Within r2SCAN, tetragonal Ir3ZnIn2 [#123] is found to have a number of electrons in occupied 5p states per In atom of 2.2 and a centre of gravity of the occupied In 5p states with respect to the Fermi energy of -4.72 eV.

Within r2SCAN, monoclinic LaZrTa3O11 [#5] is found to have a calculated density of 7.36 g/cm^3, a decomposition energy (negative if stable) of 0 meV/atom and a cohesive energy E_c of 7.44 eV per atom.

Within r2SCAN+rVV10 and r2SCAN, rhombohedral Ba8SrSb6 [#148] is found to have a dimensionless Fröhlich coupling strength for electrons of 1.06, a binding energy of the electron polaron of 17 meV, an e⁻ polaron eff. mass of 0.46 mₑ, a hole Fröhlich parameter α_h of 1.05, a hole polaron binding energy of 17 meV and a polaron mass for holes of 0.39 mₑ.

tetragonal Hf3ZrN4 [#123] was studied in PBEsol, where its B_0 equals 281 GPa.